| Compound | Theory | Valence offset (film less substrate) [eV] | Conduction offset (film less substrate) [eV] |
|---|---|---|---|
| orthorhombic CsCuO(010)/rhombohedral CuInO2(01-12) heterostructure, lattice match 2 | r2SCAN+rVV10 with HSE06 band edges | -0.570 | -0.0693 |